When the (112) face of Ca<sub>2</sub>Ga<sub>3</sub> in Immm, #71 is calculated with DFT (r2SCAN) (remark: on (112), next to Ca and Ga), the H<sub>2</sub> dissociated-state energy with the fragments next to each other (r2SCAN meta-GGA) is -0.67 eV.

We ran r2SCAN+rVV10 on Ir(111) on YSi(111) (CrB structure) (remark: this method failed its lab check) and found that its interface separation energy is 3.85 J m⁻², its work of adhesion (capped at twice the metal surface energy) is 3.85 J m⁻² and its wetting angle θ is 71 deg.